DFT results

LaPdIn in P-62m was studied in r2SCAN+rVV10, where its ΔEf equals -0.88 eV/atom.
Within r2SCAN+rVV10, Bi₄(P₂Se₆)₃ in P2₁/c is found to have a ΔEf of -0.25 eV/atom.
Zn3Si in P63/mmc was studied in r2SCAN-L (remark: doubtful: it relaxed to a cell whose proportions differ from the given one's by over 8%), where its ΔEf equals 0.29 eV/atom.
Zn₅Ga₉Ge₅BN₂₀ in I-4 was studied in DFT (r2SCAN), where its ΔEf equals -0.48 eV/atom.
Zr₂MnIr₂NiAl₂ in P-4m2 was studied in r2SCAN-L (remark: doubtful: it includes the strain energy of another functional's geometry), where its ΔEf equals -0.71 eV/atom.
Within optB88-vdW, RuCu₃Ga₅ in I-4m2 (remark: doubtful: it includes the strain energy of another functional's geometry) is found to have a ΔEf of 0.11 eV/atom.
Within hybrid DFT (HSE06), Ga2Al2PSb3 in Fmm2 is found to have a ΔEf of -0.32 eV/atom.
Li₅RuO₅ in C2/m was studied in DFT (r2SCAN), where its ΔEf equals -1.85 eV/atom.
Within DFT (LDA), MnPtAu₂ in P4/mmm (remark: not the ground state) is found to have a ΔEf of -0.02 eV/atom.
RaEuCuFeO₅ in P4mm was studied in r2SCAN+U, where its ΔEf equals -2.26 eV/atom.
Within PET-OMAD-S (machine-learned potential), ZrSn₂S₄Se₂ in C2/m (remark: doubtful: it includes the strain energy of another functional's geometry) is found to have a ΔEf of -0.71 eV/atom.
Within r2SCAN+rVV10, AcSBr in P2₁/c is found to have a ΔEf of -2.49 eV/atom.